crystal & symmetry & functional & result \\
\hline
Ga$_{7}$Ge$_{5}$ & Cm & DFT (PBEsol) & cell volume 438.0 Å³; number of formula units Z 2 \\
UPSe & P4/nmm & DFT (PBEsol) & cell volume 118.5 Å³; number of atoms in the cell 6 \\
15R-ZnS & - & PET-OMat-S+D3(BJ) (machine-learned potential) & cell volume (hexagonal axes, Z = 15) 584.3 Å³ \\
Ga$_{3}$PAs$_{2}$ & P3m1 & GFN1-xTB (tight binding) & cell volume (6 atoms) 140.8 Å³ \\